Calculated properties

With r²SCAN, we obtain for Au4In2SnSb (Fmmm) a single-crystal elastic constant C44 of 2.8 GPa and a single-crystal elastic constant C66 of 49.7 GPa.

With r²SCAN, we obtain for ZnPt3Y2Ge4 (P-4m2) a single-crystal elastic constant C11 of 172 GPa, a single-crystal elastic constant C12 of 88.0 GPa, a single-crystal elastic constant C13 of 125 GPa, a single-crystal elastic constant C33 of 181 GPa, a single-crystal elastic constant C44 of 40.2 GPa and a single-crystal elastic constant C66 of 38.5 GPa.

With r²SCAN, we obtain for Ta4CSe5 (C2/m) a single-crystal elastic constant C11 of 96.7 GPa, a single-crystal elastic constant C12 of 18.6 GPa, a single-crystal elastic constant C13 of 23.0 GPa, a single-crystal elastic constant C22 of 213 GPa, a single-crystal elastic constant C23 of 55.8 GPa and a single-crystal elastic constant C33 of 170 GPa.

Calculations on La3AsS6 (Cmc21) with r2SCAN+rVV10 and r2SCAN yield a single-crystal elastic constant C11 of 93.5 GPa, a single-crystal elastic constant C12 of 36.3 GPa, a single-crystal elastic constant C13 of 27.4 GPa, a single-crystal elastic constant C22 of 85.4 GPa, a single-crystal elastic constant C23 of 27.2 GPa and a single-crystal elastic constant C33 of 68.7 GPa.

Calculations on AlCuTeS (I212121) with r²SCAN yield a single-crystal elastic constant C11 of 95.8 GPa, a single-crystal elastic constant C12 of 53.7 GPa, a single-crystal elastic constant C13 of 55.0 GPa, a single-crystal elastic constant C22 of 88.6 GPa, a single-crystal elastic constant C23 of 54.8 GPa and a single-crystal elastic constant C33 of 95.0 GPa.

Calculations on ZnPd6Sc5 (Immm) with r²SCAN yield a single-crystal elastic constant C11 of 181 GPa, a single-crystal elastic constant C12 of 101 GPa, a single-crystal elastic constant C13 of 85.9 GPa, a single-crystal elastic constant C22 of 153 GPa, a single-crystal elastic constant C23 of 107 GPa and a single-crystal elastic constant C33 of 178 GPa.

Calculations on Sr5AgGa2 (I4/mcm) with r²SCAN yield a single-crystal elastic constant C11 of 31.7 GPa, a single-crystal elastic constant C12 of 23.8 GPa, a single-crystal elastic constant C13 of 17.2 GPa, a single-crystal elastic constant C33 of 37.3 GPa, a single-crystal elastic constant C44 of 11.6 GPa and a single-crystal elastic constant C66 of 20.2 GPa.

Calculations on beta-CrAsO4 with r2SCAN+U yield a single-crystal elastic constant C11 of 264 GPa, a single-crystal elastic constant C12 of 73.6 GPa, a single-crystal elastic constant C13 of 90.2 GPa, a single-crystal elastic constant C22 of 179 GPa, a single-crystal elastic constant C23 of 47.5 GPa and a single-crystal elastic constant C33 of 157 GPa.